DFT results

Calculations on Ag8Au2Sn2BiSb3 (Fmm2) with rMS-RPBEl (remark: doubtful: it includes the strain energy of another functional's geometry) yield an energy of mixing from Ag4AuSnSb2 and Ag4AuSnBi2 in the P-4m2 structure of 0.683 meV/atom.